Simulation summary

| Compound | Symmetry | Theory | Result |
|---|---|---|---|
| BaSnS3 | P63/mmc | DFT-LDA | unit-cell volume 245.1 Å³; number of formula units Z 2 |
| In4PSb3 | P-4m2 | r2SCAN+D3(BJ)-ATM | unit-cell volume 257.8 Å³; number of atoms in the cell 8 |
| M'-YTaO₄ | P2/c | r2SCAN meta-GGA | unit-cell volume 147.5 Å³; number of formula units Z 2; volume per atom 12.29 Å³ |
| LaLuSe₃ | Pnma | PET-OMat-S+D3(BJ) (machine-learned potential) | unit-cell volume 531.5 Å³; number of atoms in the cell 20 |
| LiBr | Pm-3m | PET-OMAD-S+D3(BJ) (machine-learned potential) | unit-cell volume 39.38 Å³; number of formula units Z 1 |
| InGaAsSb | Pm | r2SCAN meta-GGA | unit-cell volume (8 atoms) 230.0 Å³; volume per atom 28.75 Å³ |
| K₄LiCuAsBi | Cm | DFT (PBEsol) | unit-cell volume (Z = 2) 503.2 Å³ |
| InPO₃ | R3m | rev-vdW-DF2 | unit-cell volume (hexagonal axes, Z = 3) 178.8 Å³ |
| Ba₂SrTi₃O₉ | Pmm2 | SevenNet-l3i5+D3(BJ) (machine-learned potential) | unit-cell volume (15 atoms) 190.7 Å³; volume per atom 12.71 Å³ |
| Ag₆AsPS₆ | R3 | PET-OMAD-S (machine-learned potential) | unit-cell volume (hexagonal axes, Z = 3) 848.2 Å³ |
| K₄Ge(P₂S₆)₂ | C2/c | r2SCAN meta-GGA | unit-cell volume (84 atoms) 2248 Å³ |
| In₄S₃ | R3̄m | r2SCAN meta-GGA | unit-cell volume (hexagonal axes, Z = 3) 499.8 Å³ |
| Co₃ZnB₂ | C2/m | r2SCAN meta-GGA | unit-cell volume 218.4 Å³; number of atoms in the cell 24; volume per atom 9.100 Å³ |
| Li₃PSe₄ | I4̄2m | PBE0 | unit-cell volume (Z = 2) 366.5 Å³; volume per atom 22.91 Å³ |
| Ru4Rh3Co | Pm | MACE-MPA-0 (machine-learned potential) | unit-cell volume 109.0 Å³; number of atoms in the cell 8; volume per atom 13.63 Å³ |
| Ba₂ScO₃F | P4/nmm | r2SCAN meta-GGA | unit-cell volume 234.3 Å³; number of formula units Z 2; volume per atom 16.74 Å³ |
| Mg₁₆Cr₇PN₂₄ | Pm | r2SCAN meta-GGA | unit-cell volume (48 atoms) 557.8 Å³; volume per atom 11.62 Å³ |
| BaTiO₃ | P2₁/m | PET-OMAD-S (machine-learned potential) | unit-cell volume 189.5 Å³; number of atoms in the cell 10; volume per atom 18.95 Å³ |
| Mo | Im-3m | DFT-LDA | unit-cell volume (2 atoms) 29.97 Å³; volume per atom 14.98 Å³ |
| Hf₂PdPtAlSb | R3m | r2SCAN meta-GGA | unit-cell volume (hexagonal axes, 18 atoms) 366.1 Å³; volume per atom 20.34 Å³ |
| Zr₂Mn₃Be₁₄ | R3̄m | r2SCAN meta-GGA | unit-cell volume (hexagonal axes, 57 atoms) 601.9 Å³ |
| C8H6O5Pb | P21/c | r2SCAN+rVV10 | unit-cell volume 813.6 Å³; number of atoms in the cell 80 |
| K₂NaScF₆ | I4/m | DFT (PBEsol) | unit-cell volume 300.7 Å³; number of atoms in the cell 20 |
| InNiCu₂Sn₈ | I4/mmm | HSE12s | unit-cell volume 572.5 Å³; number of atoms in the cell 24; volume per atom 23.86 Å³ |